Computed values

We ran r2SCAN on LiVAs (space group Pnma) and found that its magnetic moment per formula unit is 0.00 μB.